Q: What does r²SCAN give for FeNi₄ [Immm]?
A: The E_f is -0.1 eV/atom.

Task: estimate the r²SCAN result for PdAuSe₄ [P2/m].
Answer: occupation n_4d per Pd atom 8.8, band center ε_4d − E_F of occupied Pd states -3.83 eV, occupation n_5d per Au atom 9.3, band center ε_5d − E_F of occupied Au states -4.97 eV, occupation n_4p per Se atom 4.3 and band center ε_4p − E_F of occupied Se states -3.77 eV

Q: What does r²SCAN give for the (100) facet of PrCo₂In [Pmma] (outermost layer PrCoIn, subsurface Co)?
A: The vacuum work function is 3.4 eV.

Q: What does r²SCAN give for SrZrIr₂Al [I4̄m2]?
A: The calculated band gap is 0.0 eV.

Task: estimate the r²SCAN result for Mg₁₄CdZnO₁₆ [Pmmm].
Answer: average on-site force constant of Mg 176 N/m, average on-site force constant of Cd 263 N/m, average on-site force constant of Zn 173 N/m and average on-site force constant of O 187 N/m

Q: What does HSE06 + SOC give for p-type carriers in C₆H₁₀CdCl₄N₂ [P2₁/c]?
A: The maximum PF/τ at room temperature with a Seebeck coefficient of at least 100 μV/K in magnitude is 6.2 ×10¹⁰ W/(m K² s).

Task: estimate the r²SCAN result for NbMnSn₄ [P6₂22].
Answer: μ_0M 0.30 T and DOS spin polarization at E_F -14 %

Q: What does r²SCAN+rVV10 give for RbBaPaSe4 [I4mm]?
A: The mean net atomic charge of Rb from Bader analysis is 0.82 e, the mean net atomic charge of Ba from Bader analysis is 1.53 e, the mean net atomic charge of Pa from Bader analysis is 2.14 e and the mean net atomic charge of Se from Bader analysis is -1.12 e.

Q: What does r²SCAN+rVV10 give for ordered Sn₀.₃₇₅Si₀.₆₂₅C [P3m1] (pressurized to 1.5 GPa)?
A: The length of lattice vector a is 2.986 angstrom, the c-axis length is 26.73 angstrom, the crystallographic density D_x is 4.766 g/cm³, the average nearest-neighbor distance is 1.882 angstrom, the smallest first-neighbour distance of silicon is 1.810 angstrom and the longest center-to-vertex distance in the Si coordination polyhedron is 1.901 angstrom.

Q: What does HSE give for an yttrium interstitial in yttrium metaborate (YB₃O₆) [Ibam]?
A: The (+/3+) level relative to the valence band maximum is 3.81 eV, the (+/3+) level's depth below the conduction band minimum is 3.12 eV, the (0/+) level relative to the valence band maximum is 5.11 eV, the donor ionization energy (0/+) is 1.82 eV, the (3-/2-) level relative to the valence band maximum is 5.97 eV and the (3-/2-) level's depth below the conduction band minimum is 0.96 eV.

Q: What does r²SCAN give for Ta₃SiO₆ [R3̄m]?
A: The E_f is -2.6 eV/atom.

Task: estimate the r²SCAN result for Bi2CuPtO6 [P21/c].
Answer: CBM effective mass 3.00 m0

Q: What does HSEsol give for Cd₃SSe₂ [P6₃mc]?
A: The calculated band gap is 1.5 eV.

Task: estimate the r²SCAN + SOC result for p-type carriers in tristrontium diarsenide (Sr₃As₂) [Pnma] (remark: The undoped crystal's own electrons and holes change the coefficient by 10 μV/K or more up to 10¹⁸ per cm³ at 900 K, and the second set's often at heavier doping and lower temperature too. Those values hang on the gap, and on giving electrons and holes the same relaxation time. r2SCAN usually makes a gap too narrow).
Answer: peak τ-scaled power factor σS²/τ at room temperature 4.8 ×10¹⁰ W/(m K² s), peak τ-scaled power factor σS²/τ at 600 K 12 ×10¹⁰ W/(m K² s) and peak τ-scaled power factor σS²/τ at 900 K 16 ×10¹⁰ W/(m K² s)

Task: estimate the r²SCAN result for YNiCuSn2 [I-4m2].
Answer: nearest-neighbour Cu–Sn distance 2.51 angstrom, nearest-neighbour Ni–Sn distance 2.51 angstrom and nearest-neighbour Y–Sn distance 3.35 angstrom

Task: estimate the HSE result for a barium-on-yttrium antisite in tetragonal double perovskite barium yttrium tantalate.
Answer: (0/+) level relative to the valence band maximum 0.56 eV, donor ionization energy (0/+) 4.50 eV, acceptor ionization energy (-/0) 0.88 eV and (-/0) level's depth below the conduction band minimum 4.19 eV

Q: What does r²SCAN give for Ra₂LuSbO₆ [Fm3̄m]?
A: The mean net atomic charge of Ra from Bader analysis is 1.61 e, the mean net atomic charge of Lu from Bader analysis is 2.20 e, the mean net atomic charge of Sb from Bader analysis is 3.01 e and the mean net atomic charge of O from Bader analysis is -1.41 e.

Task: estimate the r²SCAN result for ZrMn₄Al₈ [I4/mmm].
Answer: E_f -0.3 eV/atom

Task: estimate the HSE06 + SOC result for conduction-band electrons in CdBeTe₂ [Pmn2₁].
Answer: Seebeck coefficient at room temperature and a carrier concentration of 1e+18 cm⁻³ -402 μV K⁻¹, Seebeck coefficient at room temperature and a carrier concentration of 1e+19 cm⁻³ -212 μV K⁻¹, Seebeck coefficient at room temperature and a carrier concentration of 1e+20 cm⁻³ -75 μV K⁻¹ and Seebeck coefficient at room temperature and a carrier concentration of 1e+21 cm⁻³ -43 μV K⁻¹

Task: estimate the r²SCAN + SOC result for conduction-band electrons in BaZnBi₂ [I4/mmm] (remark: The undoped crystal's own electrons and holes change the coefficient by 10 μV/K or more up to 10²⁰ per cm³ at 300 K, up to 10²¹ at 600 K and up to 10²¹ at 900 K, and the second set's often at heavier doping and lower temperature too. Those values, of which some even have their sign reversed, hang on the overlap, and on giving electrons and holes the same relaxation time. r2SCAN can close a real gap. HSE06 gives these bands no gap).
Answer: Seebeck coefficient at 600 K and a carrier concentration of 1e+18 cm⁻³ 1 μV K⁻¹, Seebeck coefficient at 600 K and a carrier concentration of 1e+19 cm⁻³ -1 μV K⁻¹, Seebeck coefficient at 600 K and a carrier concentration of 1e+20 cm⁻³ -15 μV K⁻¹ and Seebeck coefficient at 600 K and a carrier concentration of 1e+21 cm⁻³ -77 μV K⁻¹

Q: What does HSE give for ordered Ta₀.₅Nb₀.₅O₂ [Cmmm]?
A: The calculated E_g^SOC is 0.00 eV.

Q: What does GGA-PBEsol give for MoNi [Pmma]?
A: The lowest ω_opt(Γ) (< 0 if imaginary) is 72.67 cm⁻¹.

Q: What does HSE give for RbNaPu₂Cl₈ [P2/m]?
A: The calculated band gap is 3.6 eV.

Q: What does HSE06 + SOC give for In2HfS3 [P21/m]?
A: The n_i at room temperature is 1.9e+18 per cm³, the n_i at 600 K is 1.4e+19 per cm³ and the n_i at 900 K is 3.5e+19 per cm³.

Q: What does r²SCAN give for Zr₃Au₂Al₄ [C2/m]?
A: The ρλ along the worst axis is 25.7 ×10⁻¹⁶ Ω m².

Q: What does r²SCAN give for Ba₄Au₃Al [Pmm2]?
A: The reflectance at 450 nm is 34 %, the reflectance at 550 nm is 45 %, the reflectance at 633 nm is 55 % and the reflectance at 650 nm is 56 %.

Task: estimate the r²SCAN result for Ba₂PdCu₃Sn₄ [P4̄m2].
Answer: imaginary part of the interband dielectric function at 0.5 eV 58, imaginary part of the interband dielectric function at 0.75 eV 36, imaginary part of the interband dielectric function at 1 eV 25, imaginary part of the interband dielectric function at 1.25 eV 27, imaginary part of the interband dielectric function at 1.5 eV 18 and imaginary part of the interband dielectric function at 2 eV 9.1

Task: estimate the PET-OMAD-S (machine-learned potential) result for CsAlS2 [C2/c] (-2.25% uniaxial strain along [010]).
Answer: atomic volume 30 Å³ per atom

Task: estimate the r²SCAN result for U2Co3Si [P63/mmc].
Answer: ρλ along the worst axis 21.8 ×10⁻¹⁶ Ω m²

Q: What does r²SCAN give for YScAu₂ [P4/mmm]?
A: The small-sphere absorption in water over the 400–700 nm range is 27 μm²/μm³ and the small-sphere absorption in water over the 700–1350 nm range is 8.1 μm²/μm³.

Q: What does r²SCAN with HSE06 band edges give for a sodium vacancy in NaBa₄Sb₃O₁₂ [Im3̄m] (remark: further charges may be stable)?
A: The ZPL energy for electron capture by the 0 charge state is 2.90 eV, the E_rel (e⁻ capture at q = 0) is 1.14 eV, the average phonon energy for electron capture in charge state 0 is 53 meV, the lower-bound Huang-Rhys factor for capture of an electron by the defect with charge 0 is 21.5, the classical barrier for electron capture by multiphonon emission at a center of charge 0 is 0.68 eV and the PL band maximum ħω_max for radiative capture of a CBM electron in charge state 0 is 1.76 eV.

Task: estimate the PET-OMat-S (machine-learned potential) result for chalcopyrite CuBSe2 [I-42d] (-4.5% biaxial strain in the (100) plane, other dimensions held).
Answer: lowest ω_opt(Γ) (< 0 if imaginary) 47.01 cm⁻¹